Simulation summary

monoclinic SbH₂SCl₃ (P2₁/m, No. 11) was studied in r2SCAN+D4, where its magnetization M equals 0.00 μ_B/atom.
tetragonal GeS2 (I-42d) was studied in r2SCAN+rVV10, where its magnetization M equals 0.00 μ_B/atom.
Within DFT-PBE, tetragonal VFe₄Zn₃C (P4/mmm, No. 123) is found to have a magnetization M of 0.00 μ_B/atom.
orthorhombic CsTlO₂ (Pbca, No. 61) was studied in r2SCAN+rVV10, where its magnetization M equals 0.00 μ_B/atom.